We ran r2SCAN shifted to the HSE06 gap on sodium protactinium titanium sulfide (Na3PaTi2S6) [C2/m, No. 12] and found that its computed offset of the absorption onset above the band gap is 0.06 eV, its energy at which direct absorption first reaches 10 per micrometre is 1.40 eV, its absorption coefficient at 589 nm from direct transitions is 36 per μm and its ideal solar cell efficiency for a 0.5 μm thick absorber with direct absorption only is 31.2 %.
We ran r2SCAN+rVV10 shifted to the HSE06 gap on Hg3BeTe4 [I-42m] and found that its computed offset of the absorption onset above the band gap is 0.06 eV, its energy at which direct absorption first reaches 10 per micrometre is 2.07 eV, its absorption coefficient at 589 nm from direct transitions is 11 per μm and its ideal solar cell efficiency for a 0.5 μm thick absorber with direct absorption only is 26.4 %.
We ran r2SCAN+U shifted to the HSE06 gap on FeSc2SnO6 [P1] and found that its computed offset of the absorption onset above the band gap is 0.68 eV, its energy at which direct absorption first reaches 10 per micrometre is 4.73 eV, its absorption coefficient at 589 nm from direct transitions is 0.00 per μm and its ideal solar cell efficiency for a 0.5 μm thick absorber with direct absorption only is 2.3 %.
When NpOF [Pmmn] is calculated with r2SCAN shifted to the HSE06 gap, the computed offset of the absorption onset above the band gap is 0.08 eV, the energy at which direct absorption first reaches 10 per micrometre is 2.90 eV, the absorption coefficient at 589 nm from direct transitions is 0.00 per μm and the ideal solar cell efficiency for a 0.5 μm thick absorber with direct absorption only is 6.7 %.
When calcium antimonide [Pnma, No. 62] is calculated with r2SCAN+rVV10 shifted to the HSE06 gap, the computed offset of the absorption onset above the band gap is 0.50 eV, the energy at which direct absorption first reaches 10 per micrometre is 1.96 eV, the absorption coefficient at 589 nm from direct transitions is 19 per μm and the ideal solar cell efficiency for a 0.5 μm thick absorber with direct absorption only is 19.1 %.
When the Rb-Al-Bi compound Rb3AlBi2 [Ibam, No. 72] is calculated with r2SCAN+rVV10 shifted to the HSE06 gap, the computed offset of the absorption onset above the band gap is 0.33 eV, the energy at which direct absorption first reaches 10 per micrometre is 1.65 eV, the absorption coefficient at 589 nm from direct transitions is 22 per μm and the ideal solar cell efficiency for a 0.5 μm thick absorber with direct absorption only is 15.4 %.
We ran r2SCAN+rVV10 shifted to the HSE06 gap on AgCaSeBr [R-3m, No. 166] and found that its computed offset of the absorption onset above the band gap is 0.03 eV, its energy at which direct absorption first reaches 10 per micrometre is 3.95 eV, its absorption coefficient at 589 nm from direct transitions is 0.00 per μm and its ideal solar cell efficiency for a 0.5 μm thick absorber with direct absorption only is 9.4 %.
We ran r2SCAN shifted to the HSE06 gap + SOC on bismuth magnesium selenide (Bi2MgSe4) [R-3m, No. 166] and found that its computed offset of the absorption onset above the band gap is 0.21 eV, its energy at which direct absorption first reaches 10 per micrometre is 1.54 eV, its absorption coefficient at 589 nm from direct transitions is 19 per μm and its ideal solar cell efficiency for a 0.5 μm thick absorber with direct absorption only is 14.5 %.
We ran r2SCAN+rVV10 shifted to the HSE06 gap on rubidium ruthenium chloride (RbRuCl6) [R-3m, No. 166] and found that its computed offset of the absorption onset above the band gap is 0.20 eV, its energy at which direct absorption first reaches 10 per micrometre is 2.04 eV, its absorption coefficient at 589 nm from direct transitions is 28 per μm and its ideal solar cell efficiency for a 0.5 μm thick absorber with direct absorption only is 24.0 %.
When NiAsO2 [P1, No. 1] is calculated with r2SCAN+U shifted to the HSE06 gap, the computed offset of the absorption onset above the band gap is 0.31 eV, the energy at which direct absorption first reaches 10 per micrometre is 2.19 eV, the absorption coefficient at 589 nm from direct transitions is 0.00 per μm and the ideal solar cell efficiency for a 0.5 μm thick absorber with direct absorption only is 16.0 %.
We ran r2SCAN+rVV10 shifted to the HSE06 gap on BiTl2SbTe4 [P2/m, No. 10] and found that its computed offset of the absorption onset above the band gap is 0.44 eV, its energy at which direct absorption first reaches 10 per micrometre is 1.33 eV, its absorption coefficient at 589 nm from direct transitions is 110 per μm and its ideal solar cell efficiency for a 0.5 μm thick absorber with direct absorption only is 10.4 %.
When double perovskite OsYSr2O6 is calculated with r2SCAN shifted to the HSE06 gap, the computed offset of the absorption onset above the band gap is 0.63 eV, the energy at which direct absorption first reaches 10 per micrometre is 2.98 eV, the absorption coefficient at 589 nm from direct transitions is 0.00 per μm and the ideal solar cell efficiency for a 0.5 μm thick absorber with direct absorption only is 6.1 %.